First-principles data

Within r²SCAN, SrZnO₂ (Pnma, #62) is found to have a B/G of 1.90, a P-wave velocity V_P of 5.62 km s⁻¹, a transverse sound velocity of 3.13 km s⁻¹, a Debye-averaged speed of sound of 3.48 km s⁻¹, a Debye temperature of 433 K and a minimum lattice thermal conductivity of 1.2 W/mK.